First-principles data

| Crystal | Space group | Method | Result | measured |
|---|---|---|---|---|
| NaHTe | P2_1/m | r²SCAN | electronic permittivity by r2SCAN 4.12 | - |
| zinc-blende ZnSe | F-43m | r²SCAN | theoretical band gap 1.85 eV | band gap = 2.7 eV (zincblende, 298 K) |
| TaVSi | P3m1 | r²SCAN | theoretical band gap 0.00 eV | - |
| Ti2CS | P63/mmc | r²SCAN | net magnetic moment 0.00 μB per atom | - |
| Sr2PdO3 | Immm | GGA-PBEsol | lowest optical phonon at the zone centre (negative if imaginary) -136.3 cm⁻¹ | - |
| YMg3Pt3Sn2 | Amm2 | GGA-PBE | net magnetic moment 0.00 μB per atom | - |
| LiCeNi2P2 | P-3m1 | GGA-PBEsol | resistivity at 300 K 69.8 μΩ cm | - |
| PdVO4 | I41md | r²SCAN+rVV10 | theoretical band gap 0.06 eV | - |